Calculations on BaBi3 (Pm-3m) with PBEsol + spin-orbit coupling yield a critical temperature T_c (Coulomb pseudopotential μ* = 0.10) of 5.5 K and a critical temperature T_c (Coulomb pseudopotential μ* = 0.16) of 4.2 K.